{"compound": "Bi2GaO6", "space_group": "P4_2/mnm, No. 136", "method": "r²SCAN", "volume of the conventional unit cell [Å³]": 232.7, "number of formula units Z": 2}
{"compound": "Li5NbO5", "space_group": "C2/m, No. 12", "method": "HSE", "conventional cell volume (Z = 2) [Å³]": 211.4}